Simulation summary

Formula & Symmetry & Theory & Cell volume V (116 atoms) [Å³] \\
\hline
Sr2Bi4Ti5O18 & Aea2 & r2SCAN+rVV10 & 1442 \\